Calculated properties

LuScS2Cl2 in Pmm2 by HSE06+D3 -> cell volume V 150.5 Å³, number of atoms in the cell 6
RuNi3Si2 in P-3m1 by PET-OMat-S (machine-learned potential) -> cell volume V (Z = 1) 68.85 Å³